Task: estimate the r²SCAN+rVV10 result for Cs2Se2O5 (space group Cm).
Answer: density of states effective mass for electrons 3.9 m_0, effective density of states at the conduction band edge at 300 K 1.9e+20 per cm³, splitting between the lowest and second-lowest conduction bands 0.70 eV, valence-band hole effective mass 5.9 m_0, m*_DOS,h 5.6 m_0 and hole effective density of states (Nv) at 300 K 3.3e+20 per cm³

Task: estimate the r²SCAN+rVV10 result for Tl2SiS3 (space group C2/m).
Answer: density of states effective mass for electrons 1.5 m_0, effective density of states at the conduction band edge at 300 K 4.5e+19 per cm³, splitting between the lowest and second-lowest conduction bands 0.46 eV, valence-band hole effective mass 0.73 m_0, m*_DOS,h 1.5 m_0 and hole effective density of states (Nv) at 300 K 4.7e+19 per cm³

Task: estimate the r²SCAN result for RuP2O7 (space group P-1).
Answer: density of states effective mass for electrons 5.6 m_0, effective density of states at the conduction band edge at 300 K 3.3e+20 per cm³, energy of the next same-spin conduction band above the lowest conduction band 0.04 eV, m*_DOS,h 20 m_0, hole effective density of states (Nv) at 300 K 2.2e+21 per cm³ and ΔE to next VB (same spin) 0.04 eV

Q: What does r²SCAN give for Ti2Ir2BiSb (space group Pm)?
A: The density of states effective mass for electrons is 1.3 m_0, the effective density of states at the conduction band edge at 300 K is 3.9e+19 per cm³, the splitting between the lowest and second-lowest conduction bands is 0.01 eV, the valence-band hole effective mass is 0.93 m_0, the m*_DOS,h is 2.4 m_0 and the hole effective density of states (Nv) at 300 K is 9.1e+19 per cm³.

Task: estimate the r²SCAN result for Li2PbUSe4 (space group P2/m).
Answer: density of states effective mass for electrons 3.6 m_0, effective density of states at the conduction band edge at 300 K 1.7e+20 per cm³, energy of the next same-spin conduction band above the lowest conduction band 0.18 eV, valence-band hole effective mass 2.1 m_0, m*_DOS,h 4.2 m_0 and hole effective density of states (Nv) at 300 K 2.1e+20 per cm³

Q: What does r²SCAN+U give for CsInUBr6 (space group P-31c)?
A: The density of states effective mass for electrons is 14 m_0, the effective density of states at the conduction band edge at 300 K is 1.4e+21 per cm³, the energy of the next same-spin conduction band above the lowest conduction band is 0.00 eV, the separation between E_c↑ and E_c↓ is 0.99 eV, the valence-band hole effective mass is 4.7 m_0 and the m*_DOS,h is 3.2 m_0.

Task: estimate the r²SCAN result for B2S3 (diboron trisulfide) (space group Cc).
Answer: density of states effective mass for electrons 1.6 m_0, effective density of states at the conduction band edge at 300 K 5e+19 per cm³, splitting between the lowest and second-lowest conduction bands 0.16 eV, valence-band hole effective mass 1.1 m_0, m*_DOS,h 2.1 m_0 and hole effective density of states (Nv) at 300 K 7.8e+19 per cm³

Task: estimate the r²SCAN result for Sr3SF3 (space group R-3).
Answer: density of states effective mass for electrons 1.6 m_0, effective density of states at the conduction band edge at 300 K 4.9e+19 per cm³, splitting between the lowest and second-lowest conduction bands 0.39 eV, valence-band hole effective mass 4.2 m_0, m*_DOS,h 12 m_0 and hole effective density of states (Nv) at 300 K 1e+21 per cm³

Task: estimate the r²SCAN+rVV10 result for C18H36Cl4N8O6Pt (space group P-1).
Answer: density of states effective mass for electrons 14 m_0, effective density of states at the conduction band edge at 300 K 1.3e+21 per cm³, splitting between the lowest and second-lowest conduction bands 0.76 eV, valence-band hole effective mass 11 m_0, m*_DOS,h 8.1 m_0 and hole effective density of states (Nv) at 300 K 5.7e+20 per cm³

Task: estimate the r²SCAN+rVV10 result for Rb2SnI2Br2 (space group I4/mmm).
Answer: density of states effective mass for electrons 0.69 m_0, effective density of states at the conduction band edge at 300 K 1.4e+19 per cm³, splitting between the lowest and second-lowest conduction bands 0.00 eV, valence-band hole effective mass 0.16 m_0, m*_DOS,h 0.60 m_0 and hole effective density of states (Nv) at 300 K 1.2e+19 per cm³

Q: What does r²SCAN+rVV10 give for Fr2NbCl6 (space group Fm-3m)?
A: The density of states effective mass for electrons is 9.3 m_0, the effective density of states at the conduction band edge at 300 K is 7.1e+20 per cm³, the energy of the next same-spin conduction band above the lowest conduction band is 0.00 eV, the separation between E_c↑ and E_c↓ is 0.43 eV, the valence-band hole effective mass is 16 m_0 and the m*_DOS,h is 13 m_0.

Q: What does r²SCAN+rVV10 give for Cs2KAt3 (space group P-3m1)?
A: The density of states effective mass for electrons is 0.29 m_0, the effective density of states at the conduction band edge at 300 K is 4e+18 per cm³, the splitting between the lowest and second-lowest conduction bands is 1.20 eV, the valence-band hole effective mass is 2.8 m_0, the m*_DOS,h is 3.9 m_0 and the hole effective density of states (Nv) at 300 K is 1.9e+20 per cm³.

Task: estimate the r²SCAN+rVV10 result for C14H9BrN2 (space group P21).
Answer: density of states effective mass for electrons 16 m_0, effective density of states at the conduction band edge at 300 K 1.5e+21 per cm³, splitting between the lowest and second-lowest conduction bands 0.00 eV, valence-band hole effective mass 3.1 m_0, m*_DOS,h 6.2 m_0 and hole effective density of states (Nv) at 300 K 3.9e+20 per cm³

Q: What does r²SCAN+rVV10 give for CaZn2Br6·6H2O (space group C2/m)?
A: The density of states effective mass for electrons is 0.40 m_0, the effective density of states at the conduction band edge at 300 K is 6.3e+18 per cm³, the splitting between the lowest and second-lowest conduction bands is 0.75 eV, the valence-band hole effective mass is 2.7 m_0, the m*_DOS,h is 3.4 m_0 and the hole effective density of states (Nv) at 300 K is 1.6e+20 per cm³.

Q: What does r²SCAN+rVV10 give for Cs3Sm2DySe6 (space group C2/m)?
A: The density of states effective mass for electrons is 1.2 m_0, the effective density of states at the conduction band edge at 300 K is 3.2e+19 per cm³, the splitting between the lowest and second-lowest conduction bands is 0.49 eV, the valence-band hole effective mass is 0.79 m_0, the m*_DOS,h is 1.5 m_0 and the hole effective density of states (Nv) at 300 K is 4.4e+19 per cm³.

Task: estimate the r²SCAN result for Li3BiMg2O6 (space group C2/m).
Answer: density of states effective mass for electrons 0.65 m_0, effective density of states at the conduction band edge at 300 K 1.3e+19 per cm³, splitting between the lowest and second-lowest conduction bands 4.25 eV, valence-band hole effective mass 2.5 m_0, m*_DOS,h 5.4 m_0 and hole effective density of states (Nv) at 300 K 3.1e+20 per cm³

Task: estimate the r²SCAN+U result for CaZnNiF6 (space group P42nm).
Answer: density of states effective mass for electrons 23 m_0, effective density of states at the conduction band edge at 300 K 2.7e+21 per cm³, energy of the next same-spin conduction band above the lowest conduction band 0.00 eV, valence-band hole effective mass 28 m_0, m*_DOS,h 19 m_0 and hole effective density of states (Nv) at 300 K 2.1e+21 per cm³

Task: estimate the r²SCAN+rVV10 result for C6H8O5 (space group P2/c).
Answer: density of states effective mass for electrons 1.4 m_0, effective density of states at the conduction band edge at 300 K 4.3e+19 per cm³, splitting between the lowest and second-lowest conduction bands 0.03 eV, valence-band hole effective mass 7.1 m_0, m*_DOS,h 10 m_0 and hole effective density of states (Nv) at 300 K 7.9e+20 per cm³

Task: estimate the r²SCAN result for Na4Pa3UN8 (space group R-3m).
Answer: density of states effective mass for electrons 14 m_0, effective density of states at the conduction band edge at 300 K 1.3e+21 per cm³, energy of the next same-spin conduction band above the lowest conduction band 0.00 eV, m*_DOS,h 19 m_0, hole effective density of states (Nv) at 300 K 2e+21 per cm³ and ΔE to next VB (same spin) 1.07 eV

Q: What does r²SCAN give for NaBaCuF6 (space group P312)?
A: The density of states effective mass for electrons is 22 m_0, the effective density of states at the conduction band edge at 300 K is 2.6e+21 per cm³, the energy of the next same-spin conduction band above the lowest conduction band is 0.00 eV, the valence-band hole effective mass is 33 m_0, the m*_DOS,h is 21 m_0 and the hole effective density of states (Nv) at 300 K is 2.5e+21 per cm³.

Q: What does r²SCAN+rVV10 give for C13H11N (space group P21)?
A: The density of states effective mass for electrons is 4.6 m_0, the effective density of states at the conduction band edge at 300 K is 2.5e+20 per cm³, the splitting between the lowest and second-lowest conduction bands is 0.00 eV, the valence-band hole effective mass is 12 m_0, the m*_DOS,h is 6.8 m_0 and the hole effective density of states (Nv) at 300 K is 4.5e+20 per cm³.

Task: estimate the r²SCAN+rVV10 result for Ba2GeBi2 (space group P21/c).
Answer: density of states effective mass for electrons 0.90 m_0, effective density of states at the conduction band edge at 300 K 2.1e+19 per cm³, splitting between the lowest and second-lowest conduction bands 0.31 eV, valence-band hole effective mass 0.43 m_0, m*_DOS,h 0.46 m_0 and hole effective density of states (Nv) at 300 K 7.7e+18 per cm³

Q: What does r²SCAN+rVV10 give for Li3PSe4 (lithium tetraselenophosphate) (space group P-43m)?
A: The density of states effective mass for electrons is 0.69 m_0, the effective density of states at the conduction band edge at 300 K is 1.4e+19 per cm³, the splitting between the lowest and second-lowest conduction bands is 1.91 eV, the valence-band hole effective mass is 1.8 m_0, the m*_DOS,h is 4.1 m_0 and the hole effective density of states (Nv) at 300 K is 2.1e+20 per cm³.

Task: estimate the r²SCAN result for NaDyP2S6 (space group P-1).
Answer: density of states effective mass for electrons 1.2 m_0, effective density of states at the conduction band edge at 300 K 3.4e+19 per cm³, splitting between the lowest and second-lowest conduction bands 0.33 eV, valence-band hole effective mass 2.1 m_0, m*_DOS,h 4.7 m_0 and hole effective density of states (Nv) at 300 K 2.5e+20 per cm³